Computed values

| Compound | Symmetry | Case | lab value | Theory | Remark | Result |
|---|---|---|---|---|---|---|
| 4H-SiC | P6$_3$mc | W$_\text{i}$ center | - | DD-RSH-CAM | - | zero-phonon transition energy for electron capture by the q = +2 defect 2.05 eV; Franck-Condon shift d$_{FC}$ for capture of an electron by a center of charge +2 0.49 eV; ⟨ħω⟩ (e⁻ capture, initial q = +2) 72 meV; lower-bound Huang-Rhys factor for capture of an electron by the defect with charge +2 6.8; classical barrier for nonradiative electron capture in the +2 charge state 1.26 eV; emission maximum assuming radiative electron capture by a center of charge +2 1.56 eV |
| TiW2Ir9 | P4/mmm | - | - | DFT-r2SCAN | - | shear modulus G 231 GPa; E 569 GPa; Poisson's ratio ν 0.23; theoretical density 20.6 g/cc; hydrostatic bulk modulus 354 GPa; universal elastic anisotropy (A$_U$) 0.19 |
| (101)-oriented ZnSc$_3$N surface | Imma | - | - | DFT-r2SCAN | - | surface energy σ 1.54 J/m² |
| MgMoN2 | P63/mmc | - | - | HSE06 + SOC | - | intrinsic Seebeck coefficient at 900 K with DOS scattering 593 uV/K |
| K4ZnBi2 | C2221 | (010) surface, ending in half a plane of K over K2Zn, from the bulk band edges | - | r2SCAN+rVV10 | - | VBM depth below vacuum 2.48 eV |
| RbTh$_2$P$_3$O$_{12}$ | C2/c | - | RbTh2P3O12 (monoclinic, Cc): density 5.804 g/cm³ (X-ray diffraction) | DFT-r2SCAN | - | energy above the ground-state hull 0.0 meV per atom; cohesive energy 6.30 eV per atom; theoretical density 5.64 g/cc; SOC-corrected formation energy -3.139 eV per atom |
| BaZn$_3$B$_2$O$_6$F$_2$ | P$\bar{3}$ | neutral V$_\text{O}$ center, O-rich growth conditions | - | DFT-r2SCAN | - | E$_f$ 5.58 eV |
| BeZn3Te3S | Cm | - | - | PET-OMat-S (machine-learned potential) | - | E$_f$ -0.52 eV per atom |
| ordered Hf$_2$Ga$_{0.5}$Al$_{0.5}$ | P4/mcc | - | - | DFT-r2SCAN | - | E$_f$ -0.39 eV per atom |
| AgSr$_2$ | Pnma | - | - | DFT (LDA) | - | electronic DOS in a window of about ±0.4 eV centered on the Fermi energy 0.797 states/eV per atom |
| (100)-oriented olivine-type SnMg$_2$Se$_4$ surface | - | - | - | DFT-r2SCAN | - | surface energy σ 0.32 J/m² |
| C2H7AgN6O | P2_1/c | - | - | r2SCAN+rVV10 | - | shear modulus G 11.3 GPa; E 29.7 GPa; Poisson's ratio ν 0.32; theoretical density 2.64 g/cc; hydrostatic bulk modulus 21.4 GPa; universal elastic anisotropy (A$_U$) 12 |
| GaPdY$_4$ | C2/c | - | - | DFT-r2SCAN | - | 4d orbital population per Y atom (occupied states) 2.0; E$_F$-referenced center of mass of the occupied Y 4d partial DOS -1.45 eV; 4d orbital population per Pd atom (occupied states) 9.2; E$_F$-referenced center of mass of the occupied Pd 4d partial DOS -3.74 eV; 4s orbital population per Ga atom (occupied states) 1.2; E$_F$-referenced center of mass of the occupied Ga 4s partial DOS -6.23 eV |
| CrBaSeO$_6$ | C2 | - | - | DFT-HSE06 | - | ion-clamped dielectric constant 3.86; real part of the refractive index 1.96; optical anisotropy Δn 0.315; sub-gap reflectivity R 0.106; electronic polarisability 14.4 Å³ per formula unit |
| Mn$_2$MgO$_4$ | Cc | - | - | r2SCAN+U | - | hole effective mass along the c axis 1.5 mₑ; hole eff. mass (b direction) 3.5 mₑ |
| PdRhCa$_2$ | P4/mmm | - | - | DFT-r2SCAN | - | L* (CIELAB colour) 83; CIE 1976 a* coordinate 2; colour coordinate b* 8; C* 8 |
| ordered In$_{0.2}$Ga$_{0.4}$Al$_{0.4}$ | P4/mbm | - | - | DFT-r2SCAN | - | 5s orbital population per In atom (occupied states) 1.2; E$_F$-referenced center of mass of the occupied In 5s partial DOS -4.50 eV; 5p orbital population per In atom (occupied states) 1.6; E$_F$-referenced center of mass of the occupied In 5p partial DOS -3.86 eV; 4s orbital population per Ga atom (occupied states) 1.2; E$_F$-referenced center of mass of the occupied Ga 4s partial DOS -5.56 eV |
| Cr2C | Pbcn | - | - | DFT-r2SCAN | - | bulk modulus B$_0$ 140 GPa |
| Pt$_2$PdNi$_2$Fe$_2$ | C2/m | - | - | DFT-r2SCAN | - | D(E$_F$) with spin-orbit interaction 0.83 per eV per atom |
| ordered W$_{0.625}$Mo$_{0.375}$ | Pm | - | - | DFT-PBEsol | - | softest optical mode frequency at q = 0 (negative if unstable) 99.99 cm⁻¹; electron-phonon coupling parameter 0.311; electronic mean free path at T = 300 K 8.688 nm |
| Zn2GeO4 | R-3 | holes | - | r2SCAN + SOC | The holes are so heavy that they may hop rather than move in bands, which the calculation assumes | S (600 K, doping 1e+18 cm⁻³) 824 uV/K; S (600 K, doping 1e+19 cm⁻³) 626 uV/K; S (600 K, doping 1e+20 cm⁻³) 427 uV/K; S (600 K, doping 1e+21 cm⁻³) 229 uV/K |
| LaPS$_4$ | I4$_1$/acd | - | - | r2SCAN+rVV10 | - | La RMS displacement per axis at 298 K 0.103 Å; P RMS displacement per axis at 298 K 0.100 Å; S RMS displacement per axis at 298 K 0.116 Å |
| Th$_5$Ge$_3$ | P6$_3$/mcm | - | - | r2SCAN+rVV10 | - | shear modulus G 43 GPa; E 111 GPa |
| InB$_2$P$_2$Sb | P3m1 | - | - | DFT-HSE06 | - | softest optical mode frequency at q = 0 (negative if unstable) 65.38 cm⁻¹ |
| BeBaCl$_4$ | P2$_1$/m | - | - | r2SCAN+rVV10 shifted to the HSE06 gap | - | E$_{onset}$ (direct absorption, α = 1/μm) 7.47 eV; calculated absorption onset energy minus bandgap 0.23 eV; E$_{onset}$ (direct absorption, α = 10/μm) 7.68 eV; 589 nm absorption coefficient due to k-conserving transitions 0.00 per μm; theoretical maximum power conversion efficiency of a 0.5 μm thick solar cell from direct absorption 0.0 % |
| SnHgAg$_2$Se$_2$Te$_2$ | Fmm2 | - | - | SOGGA | - | electronic DOS in a window of about ±0.4 eV centered on the Fermi energy 0.160 states/eV per atom |
| GaCd$_2$AgO$_4$ | Ama2 | - | - | SCAN | - | reflectance at 589 nm 12.13 %; optical constant n at 589 nm 1.965; k at 589 nm 0.391; optical constant n at 193 nm 1.865; k at 193 nm 0.658 |
| ordered PtIn$_{0.5}$Ga$_{0.5}$ | P2$_1$/m | - | - | DFT-r2SCAN | - | zz component of the In electric-field-gradient tensor in its principal axis system -8.61 ×10²¹ V/m²; η$_Q$(In) 0.97; size of the In NMR quadrupolar coupling C$_Q$ 161 MHz; highest In NQR frequency 24.6 MHz; zz component of the Ga electric-field-gradient tensor in its principal axis system -5.01 ×10²¹ V/m²; η$_Q$(Ga) 0.18 |
| Zn$_5$Cu$_4$La$_2$ | Fmmm | - | - | DFT-r2SCAN | - | zz component of the La electric-field-gradient tensor in its principal axis system 6.48 ×10²¹ V/m²; η$_Q$(La) 0.04; size of the La NMR quadrupolar coupling C$_Q$ 32.3 MHz; highest La NQR frequency 6.92 MHz; zz component of the Cu electric-field-gradient tensor in its principal axis system -2.85 ×10²¹ V/m²; η$_Q$(Cu) 0.66 |
| RuMg$_2$LiH$_7$ | P6$_3$/mmc | Ru$_\text{i}$ center | - | r2SCAN with HSE06 band edges | - | number of unpaired electrons (q = -4) 0.00 |
| diamond cubic Si | - | nearest-neighbor Mn$_\text{i}$–Ga$_\text{Si}$ pair | - | DFT-r2SCAN | - | E(+/0) - E$_{VBM}$ 0.47 eV |
| BaPtF6 | R-3m | - | - | r2SCAN shifted to the HSE06 gap | - | E$_{onset}$ (direct absorption, α = 1/μm) 5.02 eV; calculated absorption onset energy minus bandgap 0.22 eV; E$_{onset}$ (direct absorption, α = 10/μm) 7.16 eV; 589 nm absorption coefficient due to k-conserving transitions 0.00 per μm; theoretical maximum power conversion efficiency of a 0.5 μm thick solar cell from direct absorption 0.0 % |